When Tb4Mg3Co2 [P2/m] is calculated with DFT-r2SCAN, the mean Bader charge (Tb) is 0.97 e, the mean Bader charge (Mg) is 0.00 e and the mean Bader charge (Co) is -1.95 e.
When K2BiIO6 [Fm-3m] is calculated with DFT-r2SCAN, the mean Bader charge (K) is 0.86 e, the mean Bader charge (Bi) is 2.16 e, the mean Bader charge (I) is 3.62 e and the mean Bader charge (O) is -1.25 e.
When NbNi2TeSe2 [P2_1/m] is calculated with r2SCAN+rVV10, the mean Bader charge (Ni) is 0.01 e, the mean Bader charge (Nb) is 1.45 e, the mean Bader charge (Te) is -0.17 e and the mean Bader charge (Se) is -0.64 e.
When Sr4SbPO [I4mm] is calculated with r2SCAN+rVV10, the mean Bader charge (Sr) is 1.42 e, the mean Bader charge (Sb) is -2.07 e, the mean Bader charge (P) is -2.09 e and the mean Bader charge (O) is -1.53 e.
When C16H12I2MnN8 [C2/c] is calculated with r2SCAN+rVV10, the mean Bader charge (Mn) is 1.37 e, the mean Bader charge (C) is 0.56 e, the mean Bader charge (N) is -1.30 e, the mean Bader charge (H) is 0.12 e and the mean Bader charge (I) is -0.66 e.
We ran r2SCAN+rVV10 on molybdenum(IV) sulfide [P-6m2] and found that its mean Bader charge (Mo) is 1.31 e and its mean Bader charge (S) is -0.66 e.
When cesium monosilicide [P-43n] is calculated with DFT-r2SCAN, the mean Bader charge (Cs) is 0.70 e and the mean Bader charge (Si) is -0.70 e.
We ran r2SCAN+rVV10 on Ba3GaAs [C2/m] and found that its mean Bader charge (Ba) is 1.02 e, its mean Bader charge (Ga) is -1.20 e and its mean Bader charge (As) is -1.84 e.
When K2HgPdF6 [P2_1/c] is calculated with DFT-r2SCAN, the mean Bader charge (K) is 0.90 e, the mean Bader charge (Hg) is 1.29 e, the mean Bader charge (Pd) is 1.08 e and the mean Bader charge (F) is -0.70 e.
When Cs5InPb8 [R-3m] is calculated with DFT-r2SCAN, the mean Bader charge (Cs) is 0.70 e, the mean Bader charge (In) is -0.02 e and the mean Bader charge (Pb) is -0.43 e.
When Y2Ni4Ge3Sb [P-4m2] is calculated with DFT-r2SCAN, the mean Bader charge (Y) is 1.75 e, the mean Bader charge (Ni) is -0.52 e, the mean Bader charge (Ge) is -0.43 e and the mean Bader charge (Sb) is -0.12 e.
When K2TiSi3O9 [R3] is calculated with DFT-r2SCAN, the mean Bader charge (K) is 0.89 e, the mean Bader charge (Ti) is 2.46 e, the mean Bader charge (Si) is 3.32 e and the mean Bader charge (O) is -1.58 e.
We ran r2SCAN+rVV10 on Rb4PdAs2S8 [P-1] and found that its mean Bader charge (Rb) is 0.83 e, its mean Bader charge (Pd) is 0.36 e, its mean Bader charge (As) is 1.18 e and its mean Bader charge (S) is -0.76 e.
When LiLu2IrO6 [P2_1/c] is calculated with DFT-r2SCAN, the mean Bader charge (Li) is 0.90 e, the mean Bader charge (Lu) is 2.22 e, the mean Bader charge (Ir) is 1.95 e and the mean Bader charge (O) is -1.22 e.
When ordered Sc0.5Al0.5N [Pmc2_1] is calculated with DFT-r2SCAN, the mean Bader charge (Sc) is 1.89 e, the mean Bader charge (Al) is 2.48 e and the mean Bader charge (N) is -2.18 e.
We ran DFT-r2SCAN on NaLaMgWO6 [C2/m] and found that its mean Bader charge (Na) is 0.90 e, its mean Bader charge (La) is 2.17 e, its mean Bader charge (Mg) is 1.77 e, its mean Bader charge (W) is 3.12 e and its mean Bader charge (O) is -1.33 e.
We ran DFT-r2SCAN on YHfPd6 [P4/mmm] and found that its mean Bader charge (Y) is 1.72 e, its mean Bader charge (Hf) is 1.85 e and its mean Bader charge (Pd) is -0.59 e.
When Sc3Ir4Sn [R-3m] is calculated with DFT-r2SCAN, the mean Bader charge (Sc) is 1.64 e, the mean Bader charge (Ir) is -1.42 e and the mean Bader charge (Sn) is 0.74 e.
We ran r2SCAN+U on Rb2KWF6 [Fm-3m] and found that its mean Bader charge (Rb) is 0.92 e, its mean Bader charge (K) is 0.88 e, its mean Bader charge (W) is 2.18 e and its mean Bader charge (F) is -0.82 e.
When Cu2AgAu2 [P4/mbm] is calculated with DFT-r2SCAN, the mean Bader charge (Cu) is 0.29 e, the mean Bader charge (Ag) is 0.22 e and the mean Bader charge (Au) is -0.40 e.
When RbK3Ru2O8 [P-3m1] is calculated with DFT-r2SCAN, the mean Bader charge (Rb) is 0.87 e, the mean Bader charge (K) is 0.89 e, the mean Bader charge (Ru) is 2.08 e and the mean Bader charge (O) is -0.96 e.
We ran r2SCAN+rVV10 on beta-hafnium nitride bromide and found that its mean Bader charge (Hf) is 2.40 e, its mean Bader charge (N) is -1.74 e and its mean Bader charge (Br) is -0.65 e.
When NbCoAl [P-62m] is calculated with DFT-r2SCAN, the mean Bader charge (Nb) is 0.86 e, the mean Bader charge (Co) is -2.16 e and the mean Bader charge (Al) is 1.30 e.
We ran DFT-r2SCAN on V2ZnGa [P4/mmm] and found that its mean Bader charge (V) is 0.63 e, its mean Bader charge (Zn) is -0.57 e and its mean Bader charge (Ga) is -0.69 e.
We ran DFT-r2SCAN on ScMg2 [C2/m] and found that its mean Bader charge (Mg) is -0.05 e.
We ran r2SCAN+rVV10 on Ti2IrS6 [C2/m] and found that its mean Bader charge (Ti) is 1.82 e, its mean Bader charge (Ir) is 0.52 e and its mean Bader charge (S) is -0.69 e.
When CsMgPS4 [P21/m] is calculated with r2SCAN+rVV10, the mean Bader charge (Cs) is 0.83 e, the mean Bader charge (Mg) is 1.71 e, the mean Bader charge (P) is 1.63 e and the mean Bader charge (S) is -1.04 e.
We ran r2SCAN+rVV10 on VOF3 [P21/c] and found that its mean Bader charge (V) is 2.47 e, its mean Bader charge (O) is -0.77 e and its mean Bader charge (F) is -0.57 e.
When CsUVO6 [P21/c] is calculated with DFT-r2SCAN, the mean Bader charge (Cs) is 0.92 e, the mean Bader charge (U) is 3.06 e, the mean Bader charge (V) is 2.28 e and the mean Bader charge (O) is -1.04 e.
When CH4N6 [P2_1/c] is calculated with r2SCAN+rVV10, the mean Bader charge (C) is 1.65 e, the mean Bader charge (H) is 0.47 e and the mean Bader charge (N) is -0.59 e.
When TaMnNi [Imma] is calculated with DFT-r2SCAN, the mean Bader charge (Ta) is 0.79 e, the mean Bader charge (Mn) is -0.02 e and the mean Bader charge (Ni) is -0.77 e.
When TlIn2AlF6 [P-1] is calculated with DFT-r2SCAN, the mean Bader charge (Tl) is 0.75 e, the mean Bader charge (In) is 0.96 e, the mean Bader charge (Al) is 2.63 e and the mean Bader charge (F) is -0.88 e.